orthorhombic Ge₄Ir₃Y₂ (Cmce) was studied in r2SCAN meta-GGA, where its reflectivity for light of wavelength 450 nm equals 44 %, its reflectivity for light of wavelength 550 nm equals 45 %, its reflectivity for light of wavelength 633 nm equals 48 % and its reflectivity for light of wavelength 650 nm equals 49 %.
Within r2SCAN meta-GGA, spinel MgO₄Rh₂ (T = 300 K) is found to have a cubic anharmonicity of the forces at classical thermal amplitudes as a percentage of the harmonic term of 14, a percentage contribution of four-phonon processes to the scattering of heat-carrying phonons of 3 and a percentage contribution of tunneling to thermal conductivity of 1.
Within HSE06, as a correction to r2SCAN+rVV10, a (311) slab of orthorhombic O₆PbTi₂ (Pbcn) (remark: about 0.6 eV less on a face of like energy) is found to have a surface HSE06 ionization potential of 8.55 eV and an electron affinity χ of the lowest-energy surface calculated with HSE06 of 5.20 eV.
Within AMSET without the carriers' screening of phonons (r2SCAN's bands fitted to HSE06's, with spin-orbit coupling), hexagonal WTe₂ (tungsten telluride) (P6₃/mmc) (temperature: 600, bands: hse06, carriers: holes, doping: 19) is found to have a hole mobility at 600 K (AMSET) of 165 cm2/V·s, an AMSET hole mobility along the second-best axis at 600 K of 194 cm2/V·s, a Fröhlich scattering fraction for holes in the impurity-free crystal at 600 K of 81 %, a hole POP scattering rate at 600 K (undoped crystal) of 12.4 per ps, an AMSET-calculated mobility at 600 K for a hole concentration of 10¹⁹ cm⁻³ of 82 cm2/V·s and an electrical conductivity σ computed with AMSET for 10¹⁹ cm⁻³ hole doping at 600 K of 131 S/cm.
RbCu(SeO4)2 (C2/m) was studied in HSE06 hybrid DFT, where its calculated bandgap energy equals 2.04 eV.
A (001) slab of cubic AlCaF₆ (Fm3̄m) (slab thickness = 8.1 Å) was studied in GGA-PBEsol, where its calculated bandgap energy equals 0.00 eV.
Within the study of a defect in HSE06 (with r2SCAN's lattice and size correction), a vanadium substitutional on Mo in monoclinic CaMo₂O₇ (P2₁) is found to have a HSE06 donor ionization energy of 3.39 eV, a defect acceptor charge transition level (CTL) relative to EV from the HSE06 hybrid functional of 1.89 eV and a deepest defect energy level above the VBM or below the CBM, whichever is closer (DFT-HSE06) of 1.89 eV.
monoclinic BaO₉V₄ (P2/c) (T = 300 K) was studied in r2SCAN+U, where its phonon thermal conductivity along the a axis equals 2.3 W/mK, its lattice thermal conductivity along the b axis equals 4.5 W/mK and its phonon thermal conductivity parallel to c equals 4.4 W/mK.
tetragonal AlGaN₃Sc (I4mm) (biaxially strained by +4.5% in the (110) plane) was studied in GGA-PBEsol, where its strain energy equals 41.47 meV per atom and its direction-averaged in-plane stress σip (positive for tension) equals 13.34 GPa.
cubic NiPS (P2₁3) was studied in r2SCAN meta-GGA, where its average partial charge on nickel by Bader partitioning equals 0.45 e, its average partial charge on phosphorus by Bader partitioning equals 0.22 e and its average partial charge on sulfur by Bader partitioning equals -0.66 e.
Within r2SCAN+DMFT at 600 K with a fixed double counting, CaCu3Ru4O12 (Im-3) (double counting: fixed, kelvin: 600) is found to have a relative DMFT spectral weight of the magnetic ions at the poorer gap edge (taken as 0 for no gap or a gap set by a wide band) of 0.00 %.
Within PBEsol+DMFT, tetragonal NbPd₁₂Sb₂Zr (I4/mmm) is found to have a max. long-lived d moment (PM state) of 0.147 Bohr magnetons, a maximum instantaneous local moment of a d shell of 1.738 Bohr magnetons and a quasiparticle mass enhancement 1/Z of 1.062.